{"formula": "LaMgSn", "sg": "I4/mmm", "xc": "r2SCAN meta-GGA", "remark": "metallic, and in good metals electrons carry most of the heat", "electronic thermal conductivity by Wiedemann Franz at 300 K [W/(m K)]": 10, "bulk over shear modulus": 1.51, "longitudinal sound speed [km/s]": 4.31, "transverse sound speed [km/s]": 2.55, "mean sound speed [km/s]": 2.83, "Debye temperature [K]": 274, "minimum lattice thermal conductivity [W/(m K)]": 0.55}
{"formula": "BaMg2PtSi", "sg": "I4mm, No. 107", "xc": "r2SCAN meta-GGA", "remark": "metallic, and in good metals electrons carry most of the heat", "electronic thermal conductivity by Wiedemann Franz at 300 K [W/(m K)]": 35, "bulk over shear modulus": 2.18, "longitudinal sound speed [km/s]": 4.07, "transverse sound speed [km/s]": 2.17, "mean sound speed [km/s]": 2.43, "Debye temperature [K]": 253, "minimum lattice thermal conductivity [W/(m K)]": 0.57}
{"formula": "AlFe6Ge", "sg": "P4/mmm, No. 123", "xc": "r2SCAN meta-GGA", "remark": "metallic, and in good metals electrons carry most of the heat", "electronic thermal conductivity by Wiedemann Franz at 300 K (PBEsol) [W/(m K)]": 41, "bulk over shear modulus": 2.44, "longitudinal sound speed [km/s]": 5.82, "transverse sound speed [km/s]": 3.00, "mean sound speed [km/s]": 3.36, "Debye temperature [K]": 435, "minimum lattice thermal conductivity [W/(m K)]": 1.2}
{"formula": "antiperovskite InNNd3", "sg": "Pm-3m, No. 221", "xc": "r2SCAN meta-GGA", "remark": "metallic, and in good metals electrons carry most of the heat", "electronic thermal conductivity by Wiedemann Franz at 300 K [W/(m K)]": 24, "bulk over shear modulus": 1.42, "longitudinal sound speed [km/s]": 4.62, "transverse sound speed [km/s]": 2.78, "mean sound speed [km/s]": 3.08, "Debye temperature [K]": 312, "minimum lattice thermal conductivity [W/(m K)]": 0.66}
{"formula": "AlAuNiZr", "sg": "P-3m1, No. 164", "xc": "r2SCAN meta-GGA", "remark": "metallic, and in good metals electrons carry most of the heat", "electronic thermal conductivity by Wiedemann Franz at 300 K [W/(m K)]": 19, "bulk over shear modulus": 2.19, "longitudinal sound speed [km/s]": 5.12, "transverse sound speed [km/s]": 2.73, "mean sound speed [km/s]": 3.05, "Debye temperature [K]": 356, "minimum lattice thermal conductivity [W/(m K)]": 0.91}
{"formula": "In2Ni3Sn", "sg": "P6/mmm, No. 191", "xc": "r2SCAN meta-GGA", "remark": "metallic, and in good metals electrons carry most of the heat", "electronic thermal conductivity by Wiedemann Franz at 300 K [W/(m K)]": 79, "bulk over shear modulus": 2.28, "longitudinal sound speed [km/s]": 4.75, "transverse sound speed [km/s]": 2.50, "mean sound speed [km/s]": 2.79, "Debye temperature [K]": 323, "minimum lattice thermal conductivity [W/(m K)]": 0.82}
{"formula": "AgCu3Pd2", "sg": "P4/mmm, No. 123", "xc": "r2SCAN meta-GGA", "remark": "metallic, and in good metals electrons carry most of the heat", "electronic thermal conductivity by Wiedemann Franz at 300 K (PBEsol) [W/(m K)]": 260, "bulk over shear modulus": 3.56, "longitudinal sound speed [km/s]": 4.52, "transverse sound speed [km/s]": 2.04, "mean sound speed [km/s]": 2.30, "Debye temperature [K]": 287, "minimum lattice thermal conductivity [W/(m K)]": 0.84}
{"formula": "dhcp Pd", "sg": "P63/mmc", "expt.": "Pd (fcc, Fm-3m): longitudinal speed of sound 4540 m/s, or 4.54 km/s (293 K), transverse speed of sound 1.9 km/s; Pd (phase not stated, 3-layer polytype): Debye temperature 275 K (calorimetric, Debye curve fitted where Cm = half of 3R)", "xc": "r2SCAN meta-GGA", "remark": "metallic, and in good metals electrons carry most of the heat", "electronic thermal conductivity by Wiedemann Franz at 300 K [W/(m K)]": 38, "bulk over shear modulus": 3.26, "longitudinal sound speed [km/s]": 4.69, "transverse sound speed [km/s]": 2.19, "mean sound speed [km/s]": 2.46, "Debye temperature [K]": 297, "minimum lattice thermal conductivity [W/(m K)]": 0.83}
{"formula": "B3Ru7", "sg": "P63mc, No. 186", "case": "temperature: 300 K", "xc": "r2SCAN meta-GGA", "remark": "metallic, and in good metals electrons carry most of the heat; the lattice part leaves out scattering by electrons, so may be too high", "electronic thermal conductivity by Wiedemann Franz at 300 K [W/(m K)]": 5.3, "lattice thermal conductivity [W/(m K)]": 4.0, "isotopically pure lattice thermal conductivity [W/(m K)]": 4.1, "lattice thermal conductivity in 100 nm grains [W/(m K)]": 3.1, "lattice thermal diffusivity [mm²/s]": 1.3, "isochoric heat capacity [MJ/(m³ K)]": 3.09, "heat capacity weighted anharmonic linewidth percent of frequency": 2.1}
{"formula": "C2GaPV4", "sg": "P-6m2, No. 187", "xc": "r2SCAN meta-GGA", "remark": "metallic, and in good metals electrons carry most of the heat", "electronic thermal conductivity by Wiedemann Franz at 300 K [W/(m K)]": 26, "bulk over shear modulus": 1.47, "longitudinal sound speed [km/s]": 8.09, "transverse sound speed [km/s]": 4.83, "mean sound speed [km/s]": 5.34, "Debye temperature [K]": 706, "minimum lattice thermal conductivity [W/(m K)]": 1.9}
{"formula": "CuPdScY", "sg": "Amm2, No. 38", "xc": "r2SCAN meta-GGA", "remark": "metallic, and in good metals electrons carry most of the heat", "electronic thermal conductivity by Wiedemann Franz at 300 K [W/(m K)]": 26, "bulk over shear modulus": 3.54, "longitudinal sound speed [km/s]": 4.36, "transverse sound speed [km/s]": 1.97, "mean sound speed [km/s]": 2.23, "Debye temperature [K]": 244, "minimum lattice thermal conductivity [W/(m K)]": 0.62}
{"formula": "P2Sc3", "sg": "Pnma, No. 62", "xc": "r2SCAN meta-GGA", "remark": "metallic, and in good metals electrons carry most of the heat", "electronic thermal conductivity by Wiedemann Franz at 300 K [W/(m K)]": 11, "bulk over shear modulus": 1.56, "longitudinal sound speed [km/s]": 7.32, "transverse sound speed [km/s]": 4.30, "mean sound speed [km/s]": 4.77, "Debye temperature [K]": 533, "minimum lattice thermal conductivity [W/(m K)]": 1.2}
{"formula": "Ba2In3Zn", "sg": "Cm, No. 8", "xc": "r2SCAN meta-GGA", "remark": "metallic, and in good metals electrons carry most of the heat", "electronic thermal conductivity by Wiedemann Franz at 300 K [W/(m K)]": 12, "bulk over shear modulus": 1.49, "longitudinal sound speed [km/s]": 3.23, "transverse sound speed [km/s]": 1.92, "mean sound speed [km/s]": 2.13, "Debye temperature [K]": 202, "minimum lattice thermal conductivity [W/(m K)]": 0.40}
{"formula": "PSeY2", "sg": "R-3m, No. 166", "xc": "r2SCAN meta-GGA", "remark": "metallic, and in good metals electrons carry most of the heat", "electronic thermal conductivity by Wiedemann Franz at 300 K [W/(m K)]": 41, "bulk over shear modulus": 1.50, "longitudinal sound speed [km/s]": 5.63, "transverse sound speed [km/s]": 3.34, "mean sound speed [km/s]": 3.70, "Debye temperature [K]": 385, "minimum lattice thermal conductivity [W/(m K)]": 0.84}
{"formula": "Au7Rb3", "sg": "Cmmm, No. 65", "xc": "r2SCAN meta-GGA", "remark": "metallic, and in good metals electrons carry most of the heat", "electronic thermal conductivity by Wiedemann Franz at 300 K [W/(m K)]": 21, "bulk over shear modulus": 3.18, "longitudinal sound speed [km/s]": 2.81, "transverse sound speed [km/s]": 1.32, "mean sound speed [km/s]": 1.49, "Debye temperature [K]": 147, "minimum lattice thermal conductivity [W/(m K)]": 0.33}
{"formula": "Ti2Ge3Si", "sg": "Pmma", "case": "at 300 K", "xc": "r2SCAN meta-GGA", "remark": "metallic, and in good metals electrons carry most of the heat; the lattice part leaves out scattering by electrons, so may be too high", "electronic thermal conductivity by Wiedemann Franz at 300 K [W/(m K)]": 31, "lattice thermal conductivity (a) [W/(m K)]": 16, "lattice thermal conductivity (b) [W/(m K)]": 15, "lattice thermal conductivity (c) [W/(m K)]": 7.6}
{"formula": "AuGa6La", "sg": "P4/mmm, No. 123", "xc": "r2SCAN meta-GGA", "remark": "metallic, and in good metals electrons carry most of the heat", "electronic thermal conductivity by Wiedemann Franz at 300 K [W/(m K)]": 37, "bulk over shear modulus": 2.18, "longitudinal sound speed [km/s]": 4.11, "transverse sound speed [km/s]": 2.19, "mean sound speed [km/s]": 2.45, "Debye temperature [K]": 270, "minimum lattice thermal conductivity [W/(m K)]": 0.65}
{"formula": "NiRhZn2", "sg": "Fm-3m", "xc": "r2SCAN meta-GGA", "remark": "metallic, and in good metals electrons carry most of the heat", "electronic thermal conductivity by Wiedemann Franz at 300 K (PBEsol) [W/(m K)]": 170, "bulk over shear modulus": 2.62, "longitudinal sound speed [km/s]": 5.34, "transverse sound speed [km/s]": 2.69, "mean sound speed [km/s]": 3.02, "Debye temperature [K]": 387, "minimum lattice thermal conductivity [W/(m K)]": 1.1}
{"formula": "NiRh2Zn3", "sg": "P-3m1, No. 164", "xc": "r2SCAN meta-GGA", "remark": "metallic, and in good metals electrons carry most of the heat", "electronic thermal conductivity by Wiedemann Franz at 300 K [W/(m K)]": 140, "bulk over shear modulus": 2.52, "longitudinal sound speed [km/s]": 5.36, "transverse sound speed [km/s]": 2.73, "mean sound speed [km/s]": 3.06, "Debye temperature [K]": 389, "minimum lattice thermal conductivity [W/(m K)]": 1.1}
{"formula": "Al2OSc6", "sg": "Fm-3m, No. 225", "xc": "r2SCAN meta-GGA", "remark": "metallic, and in good metals electrons carry most of the heat", "electronic thermal conductivity by Wiedemann Franz at 300 K [W/(m K)]": 12, "bulk over shear modulus": 1.92, "longitudinal sound speed [km/s]": 6.59, "transverse sound speed [km/s]": 3.65, "mean sound speed [km/s]": 4.07, "Debye temperature [K]": 453, "minimum lattice thermal conductivity [W/(m K)]": 1.1}
{"formula": "PSi2Zr6", "sg": "P-62m, No. 189", "xc": "r2SCAN meta-GGA", "remark": "metallic, and in good metals electrons carry most of the heat", "electronic thermal conductivity by Wiedemann Franz at 300 K [W/(m K)]": 25, "bulk over shear modulus": 1.68, "longitudinal sound speed [km/s]": 6.39, "transverse sound speed [km/s]": 3.68, "mean sound speed [km/s]": 4.09, "Debye temperature [K]": 453, "minimum lattice thermal conductivity [W/(m K)]": 1.1}
{"formula": "Ta4Ga2C", "sg": "Pbam", "xc": "r2SCAN meta-GGA", "remark": "metallic, and in good metals electrons carry most of the heat", "electronic thermal conductivity by Wiedemann Franz at 300 K [W/(m K)]": 16, "bulk over shear modulus": 1.68, "longitudinal sound speed [km/s]": 5.22, "transverse sound speed [km/s]": 3.00, "mean sound speed [km/s]": 3.34, "Debye temperature [K]": 397, "minimum lattice thermal conductivity [W/(m K)]": 1.0}
{"formula": "CaLaNi", "sg": "Cmcm, No. 63", "xc": "r2SCAN meta-GGA", "remark": "metallic, and in good metals electrons carry most of the heat", "electronic thermal conductivity by Wiedemann Franz at 300 K [W/(m K)]": 12, "bulk over shear modulus": 2.75, "longitudinal sound speed [km/s]": 3.21, "transverse sound speed [km/s]": 1.59, "mean sound speed [km/s]": 1.79, "Debye temperature [K]": 172, "minimum lattice thermal conductivity [W/(m K)]": 0.37}
{"formula": "SrGa3Al", "sg": "I4mm", "xc": "r2SCAN meta-GGA", "remark": "metallic, and in good metals electrons carry most of the heat", "electronic thermal conductivity by Wiedemann Franz at 300 K (PBEsol) [W/(m K)]": 38, "bulk over shear modulus": 2.11, "longitudinal sound speed [km/s]": 4.31, "transverse sound speed [km/s]": 2.32, "mean sound speed [km/s]": 2.59, "Debye temperature [K]": 279, "minimum lattice thermal conductivity [W/(m K)]": 0.65}